Simulation summary

Ag3PSe4 (Pmn21, No. 31); HSE06; volume of the unit cell 404.8 Å³; number of formula units Z 2
rock salt GdP; r2SCAN; volume of the unit cell 189.5 Å³; number of atoms in the cell 8; volume per atom 23.69 Å³
RbK2H3 (Immm, No. 71); r2SCAN; volume of the unit cell 303.1 Å³; number of formula units Z 2
HfTiO4 (P-421m); PBE; volume of the unit cell 139.4 Å³; number of atoms in the cell 12